## HfO2(011) [Pbca] deposited on GeO2(10-10) [P3121]
r2SCAN+rVV10 results
shortest interatomic distance across the interface: 1.75 Å
interfacial dipole energy: -2.88 eV

## Pmmn Cu3Sn(021) on R-3m Bi2Te3(0001)
r2SCAN+rVV10 results
shortest interatomic distance across the interface: 2.63 Å